Calculated properties

With r²SCAN+rVV10, we obtain for Cs2ZrBr5Cl in I4mm a computed Eg^dir of 3.10 eV.
With derived from ABINIT (r²SCAN) and from the RPA on formation and cohesion (on r²SCAN's orbitals), we obtain for YScS2 in R-3m an abs(ΔEf(RPA) − ΔEf(DFT)) of 0.039 eV atom⁻¹.
Calculations on melt-quenched amorphous Si0.66Al0.22Ca0.12O1.77 with r²SCAN+rVV10 (remark: a learned potential made the glass; the cells have voids) yield a minimum thermal conductivity at 300 K (Cahill-Pohl model) of 1.1 W m-1 K-1, a κ_min (Cahill-Pohl, high-T limit) of 1.2 W m-1 K-1, a longitudinal elastic wave speed of 5.86 km s⁻¹ and a vT of 3.41 km s⁻¹.
With r²SCAN+rVV10, we obtain for melt-quenched amorphous S0.49Sb0.31Ge0.2 (remark: a learned potential made the glass) a mass density (ρ) of 4.150 g/cm^3, a Young's modulus of 25.009 GPa, a ⟨CN⟩ of 2.740, a mean nearest-neighbour bond distance of 2.474 angstrom and an E_form of -0.154 eV atom⁻¹.
With r²SCAN, we obtain for Cu5Sn in Cmmm a volume per atom of 13.2 Å^3/atom.
Calculations on NaO in P63/mmc with LDA yield a formation energy from the elements of -1.33 eV atom⁻¹. Experiment gives Na2O2 (P-62m) a formation enthalpy of -510.9 kJ/mol (298 K).
Calculations on Sc4Rh4TeS3 in P-43m with r²SCAN+D3(BJ)-ATM yield a volume per atom of 17.9 Å^3/atom.
Calculations on GaRuO4 in P2/c with r²SCAN yield a volume per atom of 10.2 Å^3/atom.
Calculations on the neutral Si vacancy (next to 4 Mo, 1 Nb and 5 Si) in NbWMo2Si8 in I4/mmm (24-atom cell) with r²SCAN yield a mean radial displacement of the defect's first coordination shell (positive outward) of 0.010 angstrom and a maximum host-atom displacement of 0.119 angstrom.
Calculations on VOs in Pm-3m with RPA@PBEsol (remark: doubtful: it includes the strain energy of another functional's geometry) yield a formation energy from the elements of -0.24 eV atom⁻¹.
Calculations on Br substituting for Se (site 2 of 4) in Ta7Se12 in C2/m (1 in 24) with rVV10 yield a substitutional energy of 0.49 eV.
With r²SCAN, we obtain for Sm2Zn6Ge3 in P-62m an elastic constant C11 of 170 GPa, an elastic constant C12 of 51.3 GPa, an elastic constant C13 of 47.4 GPa, an elastic constant C33 of 161 GPa and an elastic constant C44 of 57.6 GPa.